Calculations on MgZnO₂ (No. 33) with DFT-r2SCAN yield a C11 of 206 GPa, a C12 of 115 GPa, a C13 of 103 GPa, a C22 of 203 GPa, a C23 of 103 GPa and a C33 of 185 GPa.